Calculated properties

Crystal  Space group  Functional  Result
CaB2O4  Pbcn  r²SCAN  unit-cell volume (28 atoms) 307.2 Å³
KBaBi  F4̄3m, No. 216  LDA  volume of the unit cell (Z = 4) 543.3 Å³
NbMoN₂  P3̄m1, No. 164  MACE-MPA-0 (machine-learned potential)  unit cell volume 41.83 Å³; number of atoms in the cell 4
BaSBr  Immm, No. 71  PET-OMAD-S (machine-learned potential)  unit cell volume (12 atoms) 409.5 Å³; volume per atom 34.12 Å³
Zr₄GeC₂Se  P6̄m2, No. 187  HSE06  unit cell volume 130.6 Å³; number of formula units Z 1
PtSe2  Fd-3m  AM05  volume of the conventional unit cell (48 atoms) 1128 Å³
rock-salt AgCl  Fm-3m  r²SCAN+D3(BJ)  cell volume 166.4 Å³; number of formula units Z 4; volume per atom 20.80 Å³
CuS  Fm3̄m, No. 225  PBEsol+SOC  unit-cell volume (8 atoms) 110.9 Å³
La₂SbI₂  R3̄m, No. 166  r²SCAN+rVV10  cell volume V (hexagonal axes) 586.8 Å³; number of formula units Z 3
CsMgF₃  R3̄m, No. 166  r²SCAN  unit cell volume (hexagonal axes) 725.4 Å³; number of formula units Z 9
Sc₂Ir₃Zn  P3̄m1, No. 164  r²SCAN  volume of the unit cell 92.87 Å³; number of atoms in the cell 6; volume per atom 15.48 Å³
Fe₂AlSi₂  P3̄m1, No. 164  r²SCAN+rVV10  volume of the unit cell 60.81 Å³; number of atoms in the cell 5